Calculations on BaV4O9 in P2/c with r2SCAN+U with the gap of HSE06, with independent particles yield a film's extinction coefficient k at 193 nm of 0.89 and a film's refractive index n at 193 nm of 2.57.